DFT results

| Crystal | Symmetry | Case | Theory | Result |
|---|---|---|---|---|
| wurtzite boron monophosphide | - | phosphorus interstitial (Pᵢ) | r²SCAN with HSE06 band edges | transition level above valence band (+1/0) 0.75 eV; transition level below conduction band (+1/0) 0.96 eV; transition level above valence band (0/-1) 0.85 eV; transition level below conduction band (0/-1) 0.86 eV |
| Pd6Cu2B | Fm-3m | +2% biaxial strain in the (001) plane | DFT (PBEsol) | calculated band gap 0.0 eV |